Calculated properties

Interstitial O in Zr3GeO8 [I-42m] was studied in r2SCAN with HSE06 band edges, where its zero phonon line (electron capture at charge 0) equals 2.95 eV and its classical barrier to nonradiative capture (electron capture at charge 0) equals 0.00 eV.
Ba vacancy in BaMg3(CO3)4 [R32] was studied in r2SCAN with HSE06 band edges (remark: further charges may be stable), where its zero phonon line (electron capture at charge -1) equals 4.75 eV, its relaxation energy (electron capture at charge -1) equals 1.35 eV, its mean phonon energy (electron capture at charge -1) equals 103 meV, its lower bound on the Huang Rhys factor (electron capture at charge -1) equals 13.1, its classical barrier to nonradiative capture (electron capture at charge -1) equals 2.14 eV and its emission peak if radiative (electron capture at charge -1) equals 3.40 eV.
Within r2SCAN+rVV10 with HSE06 band edges, an oxygen antisite on the chlorine site (O(Cl)) in SrSn₂Cl₆·5H₂O [C2/c] (site (0.14, 0.17, 0.96), multiplicity 8, Wyckoff letter f) is found to have a zero phonon line (electron capture at charge 0) of 3.58 eV, a relaxation energy (electron capture at charge 0) of 1.43 eV, a mean phonon energy (electron capture at charge 0) of 46 meV, a lower bound on the Huang Rhys factor (electron capture at charge 0) of 31.1, a classical barrier to nonradiative capture (electron capture at charge 0) of 0.81 eV and an emission peak if radiative (electron capture at charge 0) of 2.16 eV.
Within r2SCAN with HSE06 band edges, a vacancy on the boron sublattice (V(B)) in Ba₃(BO₃)P [P6₃/mmc] (remark: further charges may be stable) is found to have a zero phonon line (electron capture at charge -2) of 1.25 eV, a relaxation energy (electron capture at charge -2) of 0.63 eV, a mean phonon energy (electron capture at charge -2) of 37 meV, a lower bound on the Huang Rhys factor (electron capture at charge -2) of 16.8, a classical barrier to nonradiative capture (electron capture at charge -2) of 0.15 eV and an emission peak if radiative (electron capture at charge -2) of 0.62 eV.
Nitrogen substituting for oxygen (N(O)) in calcium gallate [Pna2₁] (4a (0.09, 0.13, 0.52)) was studied in r2SCAN with HSE06 band edges, where its zero phonon line (hole capture at charge -1) equals 2.77 eV, its relaxation energy (hole capture at charge -1) equals 1.22 eV, its mean phonon energy (hole capture at charge -1) equals 49 meV, its lower bound on the Huang Rhys factor (hole capture at charge -1) equals 24.7, its classical barrier to nonradiative capture (hole capture at charge -1) equals 0.49 eV and its emission peak if radiative (hole capture at charge -1) equals 1.55 eV.
Within r2SCAN with HSE06 band edges, magnesium substituting for aluminum (Mg(Al)) in GaAl₃N₄ [P-43m] (remark: further charges may be stable) is found to have a zero phonon line (electron capture at charge 0) of 3.51 eV, a relaxation energy (electron capture at charge 0) of 0.57 eV, a mean phonon energy (electron capture at charge 0) of 72 meV, a lower bound on the Huang Rhys factor (electron capture at charge 0) of 7.8, a classical barrier to nonradiative capture (electron capture at charge 0) of 3.84 eV and an emission peak if radiative (electron capture at charge 0) of 2.95 eV.
Within r2SCAN+rVV10 with HSE06 band edges, fluorine substituting for selenium (F(Se)) in AgGaTeSe [Cc] is found to have a zero phonon line (electron capture at charge 0) of 0.95 eV, a mean phonon energy (electron capture at charge 0) of 15 meV and a classical barrier to nonradiative capture (electron capture at charge 0) of 0.01 eV.
Within r2SCAN with HSE06 band edges, interstitial oxygen (Oᵢ) in β-tin tetraborate (remark: further charges may be stable) is found to have a zero phonon line (hole capture at charge -2) of 2.62 eV and a relaxation energy (hole capture at charge -2) of 2.13 eV.
Within r2SCAN+rVV10 with HSE06 band edges, a ruthenium interstitial defect (Ruᵢ) in 2H-tungsten diselenide [P6₃/mmc] is found to have a zero phonon line (hole capture at charge -1) of 0.90 eV, a relaxation energy (hole capture at charge -1) of 0.10 eV, a mean phonon energy (hole capture at charge -1) of 26 meV, a lower bound on the Huang Rhys factor (hole capture at charge -1) of 3.9, a classical barrier to nonradiative capture (hole capture at charge -1) of 1.57 eV and an emission peak if radiative (hole capture at charge -1) of 0.80 eV.
Within r2SCAN with HSE06 band edges, a vacancy on the hydrogen sublattice (V(H)) in K₂MgH₄ [I4/mmm] (4e (0, 0, 0.15)) is found to have a zero phonon line (hole capture at charge 0) of 2.70 eV, a relaxation energy (hole capture at charge 0) of 0.77 eV, a mean phonon energy (hole capture at charge 0) of 93 meV, a lower bound on the Huang Rhys factor (hole capture at charge 0) of 8.3, a classical barrier to nonradiative capture (hole capture at charge 0) of 1.19 eV and an emission peak if radiative (hole capture at charge 0) of 1.92 eV.
Within r2SCAN with HSE06 band edges, a vacancy on the yttrium sublattice (V(Y)) in Y₃AlO₆ [Cmc2₁] (8b position, fractional coordinates 0.19, 0.39, 0.04) is found to have a zero phonon line (electron capture at charge -2) of 4.17 eV, a relaxation energy (electron capture at charge -2) of 1.10 eV, a mean phonon energy (electron capture at charge -2) of 54 meV, a lower bound on the Huang Rhys factor (electron capture at charge -2) of 20.2, a classical barrier to nonradiative capture (electron capture at charge -2) of 2.16 eV and an emission peak if radiative (electron capture at charge -2) of 3.07 eV.
Within r2SCAN+rVV10 with HSE06 band edges, a vacancy on the tin sublattice (V(Sn)) in 4H-tin disulfide is found to have a zero phonon line (electron capture at charge +1) of 1.17 eV, a relaxation energy (electron capture at charge +1) of 0.72 eV, a mean phonon energy (electron capture at charge +1) of 18 meV, a lower bound on the Huang Rhys factor (electron capture at charge +1) of 39.8 and a classical barrier to nonradiative capture (electron capture at charge +1) of 0.07 eV.
Interstitial Se in 1T-SnSe2 [P-3m1] was studied in r2SCAN+rVV10 with HSE06 band edges, where its zero phonon line (hole capture at charge +1) equals 0.81 eV and its relaxation energy (hole capture at charge +1) equals 0.86 eV.
Within r2SCAN with HSE06 band edges, a vacancy on the fluorine sublattice (V(F)) in BaSrAg₂Te₂F₂ [P4mm] is found to have a zero phonon line (hole capture at charge 0) of 1.48 eV, a relaxation energy (hole capture at charge 0) of 0.47 eV, a mean phonon energy (hole capture at charge 0) of 19 meV, a lower bound on the Huang Rhys factor (hole capture at charge 0) of 24.8, a classical barrier to nonradiative capture (hole capture at charge 0) of 0.54 eV and an emission peak if radiative (hole capture at charge 0) of 1.01 eV.
Chlorine substituting for oxygen (Cl(O)) in wolframite-type scandium tantalate [P2/c] (4g site at (0.24, 0.12, 0.59)) was studied in r2SCAN with HSE06 band edges (remark: further charges may be stable), where its zero phonon line (hole capture at charge 0) equals 4.63 eV, its relaxation energy (hole capture at charge 0) equals 1.06 eV, its mean phonon energy (hole capture at charge 0) equals 70 meV, its lower bound on the Huang Rhys factor (hole capture at charge 0) equals 15.1, its classical barrier to nonradiative capture (hole capture at charge 0) equals 2.99 eV and its emission peak if radiative (hole capture at charge 0) equals 3.56 eV.
Within r2SCAN+rVV10 with HSE06 band edges, interstitial tellurium (Teᵢ) in CdZnTe₂ [P-4m2] is found to have a zero phonon line (electron capture at charge +1) of 1.58 eV, a relaxation energy (electron capture at charge +1) of 0.16 eV, a mean phonon energy (electron capture at charge +1) of 18 meV, a lower bound on the Huang Rhys factor (electron capture at charge +1) of 9.1, a classical barrier to nonradiative capture (electron capture at charge +1) of 3.16 eV and an emission peak if radiative (electron capture at charge +1) of 1.42 eV.
Interstitial H in Cu2Al2Te3S [C2] was studied in r2SCAN+rVV10 with HSE06 band edges, where its zero phonon line (electron capture at charge +1) equals 1.22 eV and its relaxation energy (electron capture at charge +1) equals 1.17 eV.
Within r2SCAN with HSE06 band edges, a vacancy on the sulfur sublattice (V(S)) in Cd₂ZnS₃ [Imm2] (2b position, fractional coordinates 0, 0.5, 0.72) (remark: further charges may be stable) is found to have a zero phonon line (electron capture at charge +1) of 1.29 eV, a relaxation energy (electron capture at charge +1) of 0.89 eV, a mean phonon energy (electron capture at charge +1) of 16 meV, a lower bound on the Huang Rhys factor (electron capture at charge +1) of 56.5 and a classical barrier to nonradiative capture (electron capture at charge +1) of 0.04 eV.
Within r2SCAN with HSE06 band edges, carbon substituting for oxygen (C(O)) in LiPrO₂ [P2₁/c] (4e (0.41, 0.24, 0.98)) (remark: further charges may be stable) is found to have a zero phonon line (hole capture at charge 0) of 2.48 eV, a relaxation energy (hole capture at charge 0) of 1.49 eV, a mean phonon energy (hole capture at charge 0) of 27 meV, a lower bound on the Huang Rhys factor (hole capture at charge 0) of 54.5, a classical barrier to nonradiative capture (hole capture at charge 0) of 0.16 eV and an emission peak if radiative (hole capture at charge 0) of 0.99 eV.
Interstitial O in Cd2ZnO3 [Imm2] was studied in r2SCAN with HSE06 band edges, where its zero phonon line (electron capture at charge +1) equals 0.64 eV, its relaxation energy (electron capture at charge +1) equals 0.83 eV, its mean phonon energy (electron capture at charge +1) equals 76 meV and its classical barrier to nonradiative capture (electron capture at charge +1) equals 0.01 eV.
Aluminum substituting for zinc (Al(Zn)) in BaZn₃V₂O₈(OH)₂ [R-3m] was studied in r2SCAN with HSE06 band edges (remark: further charges may be stable; By its imaginary polar vibration the perfect crystal would distort at 0 K, and these numbers are for the undistorted form), where its zero phonon line (hole capture at charge 0) equals 3.48 eV, its relaxation energy (hole capture at charge 0) equals 1.10 eV, its mean phonon energy (hole capture at charge 0) equals 90 meV, its lower bound on the Huang Rhys factor (hole capture at charge 0) equals 12.3, its classical barrier to nonradiative capture (hole capture at charge 0) equals 1.28 eV and its emission peak if radiative (hole capture at charge 0) equals 2.38 eV.
Within r2SCAN with HSE06 band edges, praseodymium substituting for potassium (Pr(K)) in K₃MnCrO₈ [R3m] (3a (0, 0, 0)) (remark: further charges may be stable) is found to have a zero phonon line (hole capture at charge +1) of 0.51 eV, a relaxation energy (hole capture at charge +1) of 0.64 eV, a mean phonon energy (hole capture at charge +1) of 57 meV, a lower bound on the Huang Rhys factor (hole capture at charge +1) of 11.2 and a classical barrier to nonradiative capture (hole capture at charge +1) of 0.01 eV.
Within r2SCAN with HSE06 band edges, Ni on Zn's site in Ba2ZnGe2O7 [P-421m] is found to have a zero phonon line (electron capture at charge +1) of 3.01 eV, a relaxation energy (electron capture at charge +1) of 1.04 eV, a mean phonon energy (electron capture at charge +1) of 75 meV, a lower bound on the Huang Rhys factor (electron capture at charge +1) of 13.8, a classical barrier to nonradiative capture (electron capture at charge +1) of 0.93 eV and an emission peak if radiative (electron capture at charge +1) of 1.97 eV.
Interstitial V in alpha-V2O5 [Pmmn] was studied in HSE06 (remark: further charges may be stable), where its zero phonon line (hole capture at charge +2) equals 1.88 eV, its relaxation energy (hole capture at charge +2) equals 0.84 eV, its mean phonon energy (hole capture at charge +2) equals 92 meV, its lower bound on the Huang Rhys factor (hole capture at charge +2) equals 9.1, its classical barrier to nonradiative capture (hole capture at charge +2) equals 0.32 eV and its emission peak if radiative (hole capture at charge +2) equals 1.04 eV.
Sb on Al's site in In3AlSb4 [I-42m] was studied in r2SCAN+rVV10 with HSE06 band edges, where its zero phonon line (electron capture at charge +2) equals 0.49 eV, its relaxation energy (electron capture at charge +2) equals 0.11 eV, its mean phonon energy (electron capture at charge +2) equals 17 meV, its lower bound on the Huang Rhys factor (electron capture at charge +2) equals 6.7, its classical barrier to nonradiative capture (electron capture at charge +2) equals 0.33 eV and its emission peak if radiative (electron capture at charge +2) equals 0.38 eV.
Zr vacancy in CaZr2TeO8 [Cmmm] was studied in r2SCAN with HSE06 band edges, where its zero phonon line (electron capture at charge -1) equals 2.27 eV, its relaxation energy (electron capture at charge -1) equals 1.40 eV, its mean phonon energy (electron capture at charge -1) equals 83 meV, its lower bound on the Huang Rhys factor (electron capture at charge -1) equals 16.8, its classical barrier to nonradiative capture (electron capture at charge -1) equals 0.14 eV and its emission peak if radiative (electron capture at charge -1) equals 0.87 eV.
Tantalum substituting for indium (Ta(In)) in zinc-blende indium phosphide [F-43m] was studied in DD-RSH-CAM, where its zero phonon line (electron capture at charge +2) equals 0.87 eV, its relaxation energy (electron capture at charge +2) equals 0.14 eV, its mean phonon energy (electron capture at charge +2) equals 37 meV, its lower bound on the Huang Rhys factor (electron capture at charge +2) equals 3.8, its classical barrier to nonradiative capture (electron capture at charge +2) equals 0.95 eV and its emission peak if radiative (electron capture at charge +2) equals 0.73 eV.
A germanium antisite on the nitrogen site (Ge(N)) in BeGeN₂ [Pna2₁] (4a (0.09, 0.63, 0.39)) was studied in r2SCAN with HSE06 band edges (remark: further charges may be stable), where its zero phonon line (hole capture at charge -1) equals 3.08 eV, its relaxation energy (hole capture at charge -1) equals 0.62 eV, its mean phonon energy (hole capture at charge -1) equals 93 meV, its lower bound on the Huang Rhys factor (hole capture at charge -1) equals 6.6, its classical barrier to nonradiative capture (hole capture at charge -1) equals 2.46 eV and its emission peak if radiative (hole capture at charge -1) equals 2.46 eV.
O on As's site in BeSiAsP [Cc] was studied in r2SCAN with HSE06 band edges, where its zero phonon line (hole capture at charge 0) equals 1.18 eV, its relaxation energy (hole capture at charge 0) equals 0.94 eV, its mean phonon energy (hole capture at charge 0) equals 21 meV, its lower bound on the Huang Rhys factor (hole capture at charge 0) equals 44.6 and its classical barrier to nonradiative capture (hole capture at charge 0) equals 0.02 eV.
Nitrogen substituting for oxygen (N(O)) in Bi₇Ta₃O₁₈ [P1] (1a (0.12, 0.51, 0.43)) was studied in r2SCAN with HSE06 band edges, where its zero phonon line (electron capture at charge 0) equals 2.84 eV, its relaxation energy (electron capture at charge 0) equals 0.98 eV, its mean phonon energy (electron capture at charge 0) equals 46 meV, its classical barrier to nonradiative capture (electron capture at charge 0) equals 0.88 eV, its emission peak if radiative (electron capture at charge 0) equals 1.86 eV and its emission width at 300 K (electron capture at charge 0) equals 0.59 eV.
Al on Ge's site in clinopyroxene MgGeO3 [C2/c] was studied in r2SCAN with HSE06 band edges, where its zero phonon line (electron capture at charge 0) equals 3.21 eV, its relaxation energy (electron capture at charge 0) equals 1.19 eV, its mean phonon energy (electron capture at charge 0) equals 67 meV, its lower bound on the Huang Rhys factor (electron capture at charge 0) equals 17.8 and its emission peak if radiative (electron capture at charge 0) equals 2.02 eV.
Within r2SCAN+rVV10 with HSE06 band edges, Er on Pd's site in PdSeO3 [P21/m] (remark: further charges may be stable) is found to have a zero phonon line (hole capture at charge 0) of 1.70 eV, a relaxation energy (hole capture at charge 0) of 0.69 eV, a mean phonon energy (hole capture at charge 0) of 52 meV, a lower bound on the Huang Rhys factor (hole capture at charge 0) of 13.4, a classical barrier to nonradiative capture (hole capture at charge 0) of 0.36 eV and an emission peak if radiative (hole capture at charge 0) of 1.00 eV.